Simulation summary

r²SCAN+rVV10 with HSE06 band edges run on HgGa4As4Se (R3m), As_Se finished: transition level above valence band (0/-1) = 0.21 eV, transition level below conduction band (0/-1) = 0.77 eV
r2SCAN run on ordered Sn0.2Si0.8C (P3m1) finished: mean electron effective mass = 0.36 m_e
r2SCAN run on CrRh4 (I4/mmm) finished: mean Bader basin volume (Cr) = 10.1 Å³, mean Bader basin volume (Rh) = 14.5 Å³
PET-OMat-S+D3(BJ) (machine-learned potential) run on CSe2 (carbon diselenide) (Pa-3), at 1 GPa finished: enthalpy relative to the R-3c structure = 5.000 meV/atom